At the r2SCAN level, TaNiP in P2_1/m shows an E_hull of 59 meV atom⁻¹, an atomisation energy per atom of 6.08 eV atom⁻¹, a Fermi-level density of states of 0.50 per eV per atom, a band value of the electronic specific heat coefficient of 3.57 mJ/(mol K²), a crystallographic density D_x of 11.7 g/cm^3 and a SOC-corrected formation energy of -0.749 eV atom⁻¹.

According to r2SCAN, TiNbCu in P2_1/m has an E_hull of 74 meV atom⁻¹, an atomisation energy per atom of 5.02 eV atom⁻¹, a Fermi-level density of states of 0.74 per eV per atom, a band value of the electronic specific heat coefficient of 5.25 mJ/(mol K²) and a crystallographic density D_x of 7.29 g/cm^3.

According to r2SCAN, Zr3GeSi in Cmmm has an E_hull of 1 meV atom⁻¹, an atomisation energy per atom of 6.03 eV atom⁻¹, a Fermi-level density of states of 0.77 per eV per atom, a band value of the electronic specific heat coefficient of 9.10 mJ/(mol K²) and a crystallographic density D_x of 6.51 g/cm^3.

According to r2SCAN, SrY3Ag4 in P4/mmm has an E_hull of 49 meV atom⁻¹, an atomisation energy per atom of 3.47 eV atom⁻¹, a Fermi-level density of states of 0.66 per eV per atom, a band value of the electronic specific heat coefficient of 12.40 mJ/(mol K²) and a crystallographic density D_x of 6.54 g/cm^3.

According to r2SCAN, CoRuAs6 in C2/m has an E_hull of 64 meV atom⁻¹, an atomisation energy per atom of 3.78 eV atom⁻¹, a Fermi-level density of states of 0.43 per eV per atom, a band value of the electronic specific heat coefficient of 8.00 mJ/(mol K²) and a crystallographic density D_x of 6.93 g/cm^3.

According to r2SCAN, BaIr4Ge6 in Fmm2 has an E_hull of 58 meV atom⁻¹, an atomisation energy per atom of 5.30 eV atom⁻¹, a Fermi-level density of states of 0.15 per eV per atom, a band value of the electronic specific heat coefficient of 3.8 mJ/(mol K²), a crystallographic density D_x of 10.86 g/cm^3 and a SOC-corrected formation energy of -0.396 eV atom⁻¹.

At the r2SCAN level, Na2ScOsO6 in C2/m shows an E_hull of 1 meV atom⁻¹, an atomisation energy per atom of 5.20 eV atom⁻¹, a Fermi-level density of states of 0.27 per eV per atom, a band value of the electronic specific heat coefficient of 6.3 mJ/(mol K²), a crystallographic density D_x of 5.38 g/cm^3 and a SOC-corrected formation energy of -2.072 eV atom⁻¹.

According to r2SCAN, La2Rh3IrGa4 in P-4m2 has an E_hull of 0.0 meV atom⁻¹, an atomisation energy per atom of 5.15 eV atom⁻¹, a Fermi-level density of states of 0.43 per eV per atom, a band value of the electronic specific heat coefficient of 10.2 mJ/(mol K²), a crystallographic density D_x of 9.34 g/cm^3 and a SOC-corrected formation energy of -0.879 eV atom⁻¹.

According to r2SCAN, Mn3VS6 in R3 has an E_hull of 43 meV atom⁻¹, an atomisation energy per atom of 4.16 eV atom⁻¹, a Fermi-level density of states of 0.31 per eV per atom, a band value of the electronic specific heat coefficient of 7.3 mJ/(mol K²) and a crystallographic density D_x of 3.80 g/cm^3.

According to r2SCAN, Tm3Os in Pnma (remark: 4f levels left out) has an E_hull of 0.0 meV atom⁻¹, a Fermi-level density of states of 0.61 per eV per atom, a band value of the electronic specific heat coefficient of 5.72 mJ/(mol K²), a crystallographic density D_x of 11.58 g/cm^3 and a SOC-corrected formation energy of -0.368 eV atom⁻¹.

According to r2SCAN, NbNiRh in Amm2 has an E_hull of 41 meV atom⁻¹, an atomisation energy per atom of 5.87 eV atom⁻¹, a Fermi-level density of states of 0.52 per eV per atom, a band value of the electronic specific heat coefficient of 3.69 mJ/(mol K²) and a crystallographic density D_x of 10.04 g/cm^3.

At the r2SCAN+rVV10 level, Ba4PbTeBr2 in P2/m shows an E_hull of 53 meV atom⁻¹, an atomisation energy per atom of 3.90 eV atom⁻¹, a Fermi-level density of states of 0.22 per eV per atom, a band value of the electronic specific heat coefficient of 4.08 mJ/(mol K²), a crystallographic density D_x of 5.22 g/cm^3 and a SOC-corrected formation energy of -1.724 eV atom⁻¹.

According to r2SCAN, Sr2MgIn in P4/mmm has an E_hull of 39 meV atom⁻¹, an atomisation energy per atom of 2.24 eV atom⁻¹, a Fermi-level density of states of 0.45 per eV per atom, a band value of the electronic specific heat coefficient of 4.28 mJ/(mol K²) and a crystallographic density D_x of 3.78 g/cm^3.

According to r2SCAN, Sc6MnCu5 in Immm has an E_hull of 37 meV atom⁻¹, an atomisation energy per atom of 4.11 eV atom⁻¹, a Fermi-level density of states of 0.65 per eV per atom, a band value of the electronic specific heat coefficient of 18.5 mJ/(mol K²) and a crystallographic density D_x of 5.11 g/cm^3.

According to r2SCAN, SrIr4Ge6 in I-42m has an E_hull of 10 meV atom⁻¹, an atomisation energy per atom of 5.34 eV atom⁻¹, a Fermi-level density of states of 0.16 per eV per atom, a band value of the electronic specific heat coefficient of 4.2 mJ/(mol K²), a crystallographic density D_x of 10.77 g/cm^3 and a SOC-corrected formation energy of -0.451 eV atom⁻¹.

According to r2SCAN, Mg2Al in P-62m has an E_hull of 27 meV atom⁻¹, an atomisation energy per atom of 2.33 eV atom⁻¹, a Fermi-level density of states of 0.37 per eV per atom, a band value of the electronic specific heat coefficient of 2.61 mJ/(mol K²) and a crystallographic density D_x of 2.06 g/cm^3.

According to r2SCAN, La2PdGa7 in P4mm has an E_hull of 0.0 meV atom⁻¹, an atomisation energy per atom of 3.89 eV atom⁻¹, a Fermi-level density of states of 0.27 per eV per atom, a band value of the electronic specific heat coefficient of 6.4 mJ/(mol K²) and a crystallographic density D_x of 7.19 g/cm^3.

According to r2SCAN, La3Mg2Pt2AuIn in Amm2 has an E_hull of 0.0 meV atom⁻¹, an atomisation energy per atom of 4.53 eV atom⁻¹, a Fermi-level density of states of 0.71 per eV per atom, a band value of the electronic specific heat coefficient of 15.12 mJ/(mol K²), a crystallographic density D_x of 8.91 g/cm^3 and a SOC-corrected formation energy of -0.929 eV atom⁻¹.

At the r2SCAN level, BaCuAmS3 in Cmcm shows an E_hull of 0.0 meV atom⁻¹, an atomisation energy per atom of 4.64 eV atom⁻¹, a Fermi-level density of states of 0.44 per eV per atom, a band value of the electronic specific heat coefficient of 6.18 mJ/(mol K²), a crystallographic density D_x of 6.25 g/cm^3 and a SOC-corrected formation energy of -1.815 eV atom⁻¹.

According to r2SCAN, CePu2PN5 in I4/mcm has an E_hull of 0.0 meV atom⁻¹, an atomisation energy per atom of 5.66 eV atom⁻¹, a Fermi-level density of states of 0.49 per eV per atom, a band value of the electronic specific heat coefficient of 10.44 mJ/(mol K²), a crystallographic density D_x of 10.4 g/cm^3 and a SOC-corrected formation energy of -1.451 eV atom⁻¹.

According to r2SCAN, CoNi2Pt6 in P-1 has an E_hull of 45 meV atom⁻¹, an atomisation energy per atom of 5.44 eV atom⁻¹, a Fermi-level density of states of 0.92 per eV per atom, a band value of the electronic specific heat coefficient of 19.62 mJ/(mol K²), a crystallographic density D_x of 17.71 g/cm^3 and a SOC-corrected formation energy of -0.081 eV atom⁻¹.

According to r2SCAN, LaCuSbO in P4/nmm has an E_hull of 17 meV atom⁻¹, an atomisation energy per atom of 5.14 eV atom⁻¹, a Fermi-level density of states of 0.34 per eV per atom, a band value of the electronic specific heat coefficient of 3.20 mJ/(mol K²), a crystallographic density D_x of 6.87 g/cm^3 and a SOC-corrected formation energy of -1.842 eV atom⁻¹.

At the r2SCAN level, Sr2RhIr3Ga4 in P-4m2 shows an E_hull of 35 meV atom⁻¹, an atomisation energy per atom of 4.84 eV atom⁻¹, a Fermi-level density of states of 0.35 per eV per atom, a band value of the electronic specific heat coefficient of 8.3 mJ/(mol K²), a crystallographic density D_x of 9.90 g/cm^3 and a SOC-corrected formation energy of -0.643 eV atom⁻¹.

At the r2SCAN level, Mg3IrPt2In3 in P-62m shows an E_hull of 57 meV atom⁻¹, an atomisation energy per atom of 3.97 eV atom⁻¹, a Fermi-level density of states of 0.34 per eV per atom, a band value of the electronic specific heat coefficient of 7.20 mJ/(mol K²), a crystallographic density D_x of 9.99 g/cm^3 and a SOC-corrected formation energy of -0.521 eV atom⁻¹.

At the r2SCAN level, CaFe3Si2 in P63/mmc shows an E_hull of 16 meV atom⁻¹, an atomisation energy per atom of 4.57 eV atom⁻¹, a Fermi-level density of states of 0.46 per eV per atom, a band value of the electronic specific heat coefficient of 6.54 mJ/(mol K²) and a crystallographic density D_x of 4.65 g/cm^3.

According to r2SCAN, Sc2Ru5ZnB2 in P4/mbm has an E_hull of 20 meV atom⁻¹, an atomisation energy per atom of 5.84 eV atom⁻¹, a Fermi-level density of states of 0.84 per eV per atom, a band value of the electronic specific heat coefficient of 19.8 mJ/(mol K²) and a crystallographic density D_x of 8.69 g/cm^3.

At the r2SCAN+rVV10 level, Y8Si3PTe3 in R-3m shows an E_hull of 93 meV atom⁻¹, an atomisation energy per atom of 5.27 eV atom⁻¹, a Fermi-level density of states of 0.36 per eV per atom, a band value of the electronic specific heat coefficient of 12.6 mJ/(mol K²), a crystallographic density D_x of 4.78 g/cm^3 and a SOC-corrected formation energy of -1.253 eV atom⁻¹.

At the r2SCAN level, Ti5Sb8 in I4_122 shows an E_hull of 19 meV atom⁻¹, an atomisation energy per atom of 3.81 eV atom⁻¹, a Fermi-level density of states of 0.45 per eV per atom, a band value of the electronic specific heat coefficient of 13.8 mJ/(mol K²), a crystallographic density D_x of 7.21 g/cm^3 and a SOC-corrected formation energy of -0.442 eV atom⁻¹.

At the r2SCAN level, LaMgPt4Al2 in R-3m shows an E_hull of 34 meV atom⁻¹, an atomisation energy per atom of 5.54 eV atom⁻¹, a Fermi-level density of states of 0.38 per eV per atom, a band value of the electronic specific heat coefficient of 7.12 mJ/(mol K²), a crystallographic density D_x of 11.59 g/cm^3 and a SOC-corrected formation energy of -1.061 eV atom⁻¹.

According to r2SCAN, Ba8PtAu4 in R-3m has an E_hull of 22 meV atom⁻¹, an atomisation energy per atom of 3.39 eV atom⁻¹, a Fermi-level density of states of 0.58 per eV per atom, a band value of the electronic specific heat coefficient of 17.8 mJ/(mol K²), a crystallographic density D_x of 5.99 g/cm^3 and a SOC-corrected formation energy of -0.635 eV atom⁻¹.

At the r2SCAN level, La2RhPt9 in Cmmm shows an E_hull of 0.0 meV atom⁻¹, an atomisation energy per atom of 6.17 eV atom⁻¹, a Fermi-level density of states of 0.70 per eV per atom, a band value of the electronic specific heat coefficient of 19.7 mJ/(mol K²), a crystallographic density D_x of 15.96 g/cm^3 and a SOC-corrected formation energy of -0.774 eV atom⁻¹.

According to r2SCAN, RhAg4Zn5 in P4/mmm has an E_hull of 42 meV atom⁻¹, an atomisation energy per atom of 2.56 eV atom⁻¹, a Fermi-level density of states of 0.23 per eV per atom, a band value of the electronic specific heat coefficient of 5.5 mJ/(mol K²) and a crystallographic density D_x of 9.49 g/cm^3.